{"formula": "FrLiTe", "sg": "P4/nmm, #129", "xc": "r2SCAN shifted to the HSE06 gap + spin-orbit coupling", "theoretical onset above band gap [eV]": 0.17, "onset of direct absorption at 10 per μm [eV]": 3.36, "direct absorption at 589 nm [per μm]": 0.00, "efficiency of an ideal solar cell 0.5 μm thick by direct absorption [%]": 10.7}
{"formula": "K3H(CO3)", "sg": "R-3c, #167", "xc": "r2SCAN+rVV10", "energy of formation [eV per atom]": -1.53}